Simulation summary

When Ca2Rh5GeSi2 (P4/mbm) is calculated with r2SCAN meta-GGA, the electronic DOS at the Fermi energy is 0.23 per eV per atom.

When CsCu2PtCl8 (R-3) is calculated with r2SCAN+U+rVV10, the electronic DOS at the Fermi energy is 0.49 per eV per atom.

We ran r2SCAN meta-GGA on SrPtZn2 (Pnma) and found that its electronic DOS at the Fermi energy is 0.35 per eV per atom.

When NbMnCoPt (Pmmm) is calculated with r2SCAN meta-GGA, the electronic DOS at the Fermi energy is 0.60 per eV per atom.

When Ni8PdS8 (Fm-3m) is calculated with r2SCAN meta-GGA, the electronic DOS at the Fermi energy is 0.90 per eV per atom.

We ran r2SCAN meta-GGA on Y2RhZn (P21/m) and found that its electronic DOS at the Fermi energy is 0.70 per eV per atom.

When CsCl-type YPd is calculated with r2SCAN meta-GGA, the electronic DOS at the Fermi energy is 0.56 per eV per atom.

We ran r2SCAN+rVV10 on Sn4SbAsTe2 (P2/m) and found that its electronic DOS at the Fermi energy is 0.56 per eV per atom.

We ran r2SCAN meta-GGA on Hf2Cu2Sn (P4/mbm) and found that its electronic DOS at the Fermi energy is 0.30 per eV per atom.

When Sc2MgAg (P4/mmm) is calculated with r2SCAN meta-GGA, the electronic DOS at the Fermi energy is 0.83 per eV per atom.

When Pt12CuZn3 (P4/mmm) is calculated with r2SCAN meta-GGA, the electronic DOS at the Fermi energy is 0.80 per eV per atom.

We ran r2SCAN meta-GGA on YRh4Zn8 (I4/mmm) and found that its electronic DOS at the Fermi energy is 0.32 per eV per atom.

When La6Sb3P2Se (C2/m) is calculated with r2SCAN+rVV10, the electronic DOS at the Fermi energy is 0.23 per eV per atom.

When Ni4CuGa3 (P4/mmm) is calculated with r2SCAN meta-GGA, the electronic DOS at the Fermi energy is 0.57 per eV per atom.

When MoFeGaC (P-3m1) is calculated with r2SCAN meta-GGA, the electronic DOS at the Fermi energy is 0.44 per eV per atom.

When Mg2NiAs2 (P6_3/mmc) is calculated with r2SCAN meta-GGA, the electronic DOS at the Fermi energy is 0.59 per eV per atom.

When TaMo3Ga2C2 (P3m1) is calculated with r2SCAN meta-GGA, the electronic DOS at the Fermi energy is 0.53 per eV per atom.

When Zr2VNi (P4/mmm) is calculated with r2SCAN meta-GGA, the electronic DOS at the Fermi energy is 1.15 per eV per atom.

When ZrCu2As2 (P-3m1) is calculated with r2SCAN meta-GGA, the electronic DOS at the Fermi energy is 0.12 per eV per atom.

We ran r2SCAN meta-GGA on NdOs4B4 (P4_2/n) and found that its electronic DOS at the Fermi energy is 0.71 per eV per atom.

We ran r2SCAN+rVV10 on Ca4P (Pm-3m) and found that its electronic DOS at the Fermi energy is 0.65 per eV per atom.

When Ca3Pd2Ag4 (C2/m) is calculated with r2SCAN meta-GGA, the electronic DOS at the Fermi energy is 0.34 per eV per atom.

When U4PdGa12 (Im-3m) is calculated with r2SCAN meta-GGA, the electronic DOS at the Fermi energy is 0.34 per eV per atom.

We ran r2SCAN meta-GGA on Mg3PtSn (C2/m) and found that its electronic DOS at the Fermi energy is 0.32 per eV per atom.

We ran r2SCAN meta-GGA on Mn4RhPd3 (Pmmm) and found that its electronic DOS at the Fermi energy is 0.37 per eV per atom.

When SrYNi2P2 (P6_3/mmc) is calculated with r2SCAN meta-GGA, the electronic DOS at the Fermi energy is 0.30 per eV per atom.

When CaRhZn2Ga (Imm2) is calculated with r2SCAN meta-GGA, the electronic DOS at the Fermi energy is 0.49 per eV per atom.

When K2TeCl5 (Cmcm) is calculated with r2SCAN+rVV10, the electronic DOS at the Fermi energy is 0.075 per eV per atom.

We ran r2SCAN meta-GGA on BaMgAl (C2/m) and found that its electronic DOS at the Fermi energy is 0.66 per eV per atom.

When LaCo2Ga2 (I4/mmm) is calculated with r2SCAN meta-GGA, the electronic DOS at the Fermi energy is 0.58 per eV per atom.

When Nd2BiN (P4/nmm) is calculated with r2SCAN+rVV10, the electronic DOS at the Fermi energy is 0.12 per eV per atom.

We ran r2SCAN+rVV10 on BiSn5Te4 (I4/mmm) and found that its electronic DOS at the Fermi energy is 0.21 per eV per atom.